Computed values

We ran r²SCAN on Cd2Si2AsP3 (space group C2) and found that its volume at 300 K is 22.03 Å³/atom, its density at 300 K is 4.23 g/cm³ and its static bulk modulus is 79 GPa.